Computed values

According to HSE12s, IrPt2Zn (P4/mmm, tetragonal) has a unit cell volume (4 atoms) of 57.48 Å³.
At the MACE-MPA-0 (machine-learned potential) level, Cu2GaAlO4 (P-3m1, trigonal) shows a unit cell volume (8 atoms) of 86.90 Å³.